Calculated properties

PbFCl-type NdSeF by r2SCAN -> highest phonon frequency ω_max 394 cm⁻¹, frequency of the uppermost LO branch as q → 0 393 cm⁻¹, first moment of the normalized phonon density of states 173 cm⁻¹, Debye temperature from the first moment of the phonon density of states 332 K, width of the largest phonon bandgap 0 cm⁻¹, ZPE 32.2 meV atom⁻¹
MoU3K4O12 (I4/mmm, #139) by r²SCAN+U (remark: may be too low, without LO-TO splitting) -> highest phonon frequency ω_max 831 cm⁻¹
Mn8CaS16 (P-3m1, #164) by r²SCAN+rVV10 -> highest phonon frequency ω_max 379 cm⁻¹, first moment of the normalized phonon density of states 228 cm⁻¹, Debye temperature from the first moment of the phonon density of states 438 K, width of the largest phonon bandgap 0 cm⁻¹, ZPE 42.4 meV atom⁻¹, gravimetric heat capacity at constant volume (298 K) 0.563 J/g·K
Sr3Ge2P4 (P21/c, #14) by r²SCAN+rVV10 -> highest phonon frequency ω_max 377 cm⁻¹, frequency of the uppermost LO branch as q → 0 377 cm⁻¹, first moment of the normalized phonon density of states 188 cm⁻¹, Debye temperature from the first moment of the phonon density of states 361 K, width of the largest phonon bandgap 21 cm⁻¹, ZPE 35.0 meV atom⁻¹